First-principles data

- monoclinic FeMn2NaO6 in C2/m, #12: PBE0 cell volume (Z = 2) 245.6 Å³
- monoclinic F8Sc2Zn in C2/m, #12: r²SCAN cell volume (Z = 2) 266.4 Å³, volume per atom 12.11 Å³
- tetragonal SnVZr in P4/nmm, #129: PBEsol cell volume (6 atoms) 114.0 Å³
- TiGe6NbMoF24 in C2/c: r²SCAN+U+rVV10 cell volume 1971 Å³, number of formula units Z 4